Task: estimate the PBE result for ZnHgSe₂ (P-4m2, No. 115).
Answer: mixing energy relative to ZnSe and HgSe in the F-43m structure 18.16 meV/atom